Computed values

crystal & space group & method & unit cell volume (hexagonal axes, 42 atoms) [Å³] \\
\hline
Cd2Mg5S4Se3 & R3m & PBEsol & 1036 \\